Calculated properties

According to r2SCAN meta-GGA, Sc13Co2 (P-1) has a net magnetic moment μ of 0.00 μB/atom.